Calculated properties

At the r2SCAN+U shifted to the HSE06 gap level, Na₉U₃Si₄O₂₀F₂ (P2/m) shows a calculated onset above band gap of 2.45 eV, an onset of direct absorption at 10 per μm of 4.85 eV, a direct absorption at 589 nm of 0.00 per μm and an efficiency of an ideal solar cell 0.5 μm thick by direct absorption of 0.7 %.